Cu6CaO8 in Fm-3m, neutral V_O, 30-atom cell, chemical potentials of the pure elements; SevenNet-l3i5 (machine-learned potential); formation energy 1.68 eV
MoNb4Ti in F-43m; PBEsol; electronic density of states near the Fermi level (within about 0.2 eV) 1.067 states/eV per atom; Voigt–Reuss–Hill shear modulus 49.06 GPa; E_Hill 134.6 GPa; elastic constant C11 245.4 GPa; elastic constant C12 140.8 GPa; elastic constant C44 47.03 GPa
HoAs(100) on Mn3Ga(001); r2SCAN+rVV10; interface separation energy 1.84 J/m^2; closest atomic contact across the interface 2.45 Å; interfacial contact potential -0.23 eV
TiMo3C2Ge2 in P3m1, at the lattice parameters of Nb3TiC2Ge2; vdW-DF2 (remark: doubtful); electronic density of states near the Fermi level (within about 0.2 eV) 0.545 states/eV per atom